When Ni2CuIn5 (Imm2, #44) is calculated with LDA, the cell volume (16 atoms) is 298.4 Å³ and the volume per atom is 18.65 Å³.
When fluckite (CaMn(HAsO4)2·2H2O) is calculated with r2SCAN+U+rVV10, the unit cell volume (Z = 2) is 429.6 Å³.
We ran r2SCAN on lutetium(III) fluoride (P63/m, #176) and found that its cell volume (8 atoms) is 100.8 Å³.
When ZnSc2Ga2O7 (P-6m2, #187) is calculated with r2SCAN, the volume of the unit cell is 267.6 Å³ and the number of formula units Z is 2.
We ran CHGNet 0.3.0 (machine-learned potential) on Ru2Al3 (I4/mmm, #139) and found that its volume of the unit cell is 139.1 Å³ and its number of formula units Z is 2.
When Co3Rh5 (R-3m, #166) is calculated with r2SCAN, the unit cell volume (hexagonal axes) is 310.1 Å³ and the number of formula units Z is 3.
We ran r2SCAN on La2In (P63/mmc, #194) and found that its unit cell volume (Z = 2) is 197.1 Å³.
When Ba2MgWSe6 (Fm-3m, #225) is calculated with PBEsol, the unit cell volume (40 atoms) is 1036 Å³ and the volume per atom is 25.89 Å³.
When Al4PAs2Sb (Cm) is calculated with SevenNet-0 (machine-learned potential), the volume of the conventional unit cell is 385.4 Å³ and the number of formula units Z is 2.
We ran HSE03 on Hf2SnBi3 (P-4m2, #115) and found that its volume of the unit cell is 154.0 Å³ and its number of formula units Z is 1.
We ran r2SCAN+SOC on Zr6C2N (P-31m) and found that its unit-cell volume (9 atoms) is 153.4 Å³.
We ran r2SCAN+rVV10 on CsPaS3 (Pm-3m, #221) and found that its cell volume V (5 atoms) is 146.1 Å³.
When Sr2Pt2Cd (Immm, #71) is calculated with r2SCAN+rVV10, the volume of the unit cell (Z = 2) is 244.7 Å³ and the volume per atom is 24.47 Å³.
When Na3Ba3PBi2 (P-62m) is calculated with r2SCAN, the unit-cell volume (9 atoms) is 311.3 Å³.
We ran r2SCAN+rVV10 on CaAl2As2 (R-3m) and found that its unit cell volume (hexagonal axes) is 345.9 Å³ and its number of formula units Z is 3.
We ran r2SCAN on CaLa6Au3 (P63mc, #186) and found that its cell volume is 646.6 Å³, its number of atoms in the cell is 20 and its volume per atom is 32.33 Å³.
When silver aluminium oxide (I-42d, #122) is calculated with PBEsol, the volume of the conventional unit cell is 200.5 Å³ and the number of formula units Z is 4.
When TiCu2Al (P63/mmc, #194) is calculated with r2SCAN, the cell volume V (Z = 2) is 111.0 Å³ and the volume per atom is 13.88 Å³.
When SrAgPt2Sn (I-4m2, #119) is calculated with LDA, the unit cell volume (Z = 2) is 212.2 Å³.
We ran PBEsol on cadmium metastannate (Pnma, #62) and found that its unit cell volume (Z = 4) is 242.5 Å³.
When ScNb2Zn (P4/mmm, #123) is calculated with optB86b-vdW, the volume of the unit cell is 70.70 Å³ and the number of formula units Z is 1.
We ran BEEF-vdW on NbSnPtTe6 (R3, #146) and found that its cell volume (hexagonal axes) is 839.8 Å³ and its number of formula units Z is 3.
When SmSI (Pmmn, #59) is calculated with r2SCAN+rVV10, the cell volume (6 atoms) is 214.6 Å³.
When ZnGa2S2Te2 (P1) is calculated with PET-MAD-S 1.6+D3(BJ) (machine-learned potential), the unit cell volume is 176.4 Å³ and the number of formula units Z is 1.
We ran PBEsol on InAlB2Sb4 (Cm) and found that its unit cell volume (16 atoms) is 391.8 Å³.
When Pt5Ga3 (Pbam) is calculated with r2SCAN, the volume of the conventional unit cell (Z = 2) is 238.1 Å³.
When Sm2NbVO8 (I-4, #82) is calculated with PBEsol, the cell volume V (24 atoms) is 300.0 Å³ and the volume per atom is 12.50 Å³.
We ran r2SCAN on TiV4Mn (C2/m, #12) and found that its volume of the conventional unit cell (Z = 2) is 166.7 Å³.
When Be2Zn3Se5 (R3m) is calculated with PBEsol, the cell volume V (hexagonal axes) is 604.9 Å³ and the number of formula units Z is 3.
We ran r2SCAN on polonium (Pm-3m, #221) and found that its unit-cell volume (1 atom) is 37.14 Å³.
We ran WC on Ba3SrCa2 (P4/mmm, #123) and found that its cell volume V (6 atoms) is 290.2 Å³ and its volume per atom is 48.36 Å³.
When SrLu2Al2O7 (I4/mmm, #139) is calculated with r2SCANh, the unit cell volume is 258.2 Å³ and the number of formula units Z is 2.